Be$_2$(BO$_3$)(OH)·H$_2$O in P1 was studied in r²SCAN+rVV10, where its rms displacement along one axis at 298 K (Be) equals 0.081 Å, its rms displacement along one axis at 298 K (H) equals 0.153 Å, its rms displacement along one axis at 298 K (B) equals 0.074 Å and its rms displacement along one axis at 298 K (O) equals 0.094 Å. Within r²SCAN, SnCs$_2$F$_6$ in P$\bar{3}$m1 is found to have a rms displacement along one axis at 298 K (Cs) of 0.142 Å, a rms displacement along one axis at 298 K (Sn) of 0.117 Å and a rms displacement along one axis at 298 K (F) of 0.163 Å. BaSn(BO3)2 in R-3 was studied in r²SCAN, where its rms displacement along one axis at 298 K (Ba) equals 0.098 Å, its rms displacement along one axis at 298 K (Sn) equals 0.073 Å, its rms displacement along one axis at 298 K (B) equals 0.084 Å and its rms displacement along one axis at 298 K (O) equals 0.105 Å. Ca$_3$SeO$_6$ in R$\bar{3}$ was studied in r²SCAN, where its rms displacement along one axis at 298 K (Ca) equals 0.075 Å, its rms displacement along one axis at 298 K (Se) equals 0.059 Å and its rms displacement along one axis at 298 K (O) equals 0.081 Å. Within r²SCAN+rVV10, BaCsPS$_4$ in Pnma is found to have a rms displacement along one axis at 298 K (Cs) of 0.164 Å, a rms displacement along one axis at 298 K (Ba) of 0.122 Å, a rms displacement along one axis at 298 K (P) of 0.111 Å and a rms displacement along one axis at 298 K (S) of 0.134 Å. Within r²SCAN, YNaO$_2$ in C2/c is found to have a rms displacement along one axis at 298 K (Na) of 0.113 Å, a rms displacement along one axis at 298 K (Y) of 0.065 Å and a rms displacement along one axis at 298 K (O) of 0.078 Å. NiCr$_2$B$_2$ in Immm was studied in r²SCAN, where its rms displacement along one axis at 298 K (Cr) equals 0.054 Å, its rms displacement along one axis at 298 K (Ni) equals 0.057 Å and its rms displacement along one axis at 298 K (B) equals 0.067 Å. Within r²SCAN, hexagonal Ho3CuGeS7 in P6_3 is found to have a rms displacement along one axis at 298 K (Ho) of 0.091 Å, a rms displacement along one axis at 298 K (Cu) of 0.111 Å, a rms displacement along one axis at 298 K (Ge) of 0.081 Å and a rms displacement along one axis at 298 K (S) of 0.089 Å. Within r²SCAN, L12 TiAl3 in Pm-3m is found to have a rms displacement along one axis at 298 K (Ti) of 0.067 Å and a rms displacement along one axis at 298 K (Al) of 0.073 Å. Within r²SCAN, GaMnGe in P4/nmm is found to have a rms displacement along one axis at 298 K (Mn) of 0.088 Å, a rms displacement along one axis at 298 K (Ga) of 0.098 Å and a rms displacement along one axis at 298 K (Ge) of 0.089 Å. Within r²SCAN+U, SrFe$_2$S$_4$O$_{12}$ in P2/m is found to have a rms displacement along one axis at 298 K (Sr) of 0.101 Å, a rms displacement along one axis at 298 K (Fe) of 0.089 Å, a rms displacement along one axis at 298 K (S) of 0.089 Å and a rms displacement along one axis at 298 K (O) of 0.112 Å. Zr$_4$MgO$_9$ in C2/m was studied in r²SCAN, where its rms displacement along one axis at 298 K (Mg) equals 0.081 Å, its rms displacement along one axis at 298 K (Zr) equals 0.059 Å and its rms displacement along one axis at 298 K (O) equals 0.072 Å. Within r²SCAN, In$_3$Ni$_2$ in P$\bar{3}$m1 is found to have a rms displacement along one axis at 298 K (Ni) of 0.088 Å and a rms displacement along one axis at 298 K (In) of 0.086 Å. CaLa2ZrO6 in R3 was studied in r²SCAN, where its rms displacement along one axis at 298 K (Ca) equals 0.074 Å, its rms displacement along one axis at 298 K (La) equals 0.078 Å, its rms displacement along one axis at 298 K (Zr) equals 0.065 Å and its rms displacement along one axis at 298 K (O) equals 0.092 Å. Cu$_2$Pr$_2$O$_5$ in Pbam was studied in r²SCAN, where its rms displacement along one axis at 298 K (Pr) equals 0.076 Å, its rms displacement along one axis at 298 K (Cu) equals 0.069 Å and its rms displacement along one axis at 298 K (O) equals 0.092 Å. Al$_4$NiYGe$_2$ in R$\bar{3}$m was studied in r²SCAN, where its rms displacement along one axis at 298 K (Y) equals 0.080 Å, its rms displacement along one axis at 298 K (Ni) equals 0.067 Å, its rms displacement along one axis at 298 K (Al) equals 0.081 Å and its rms displacement along one axis at 298 K (Ge) equals 0.075 Å.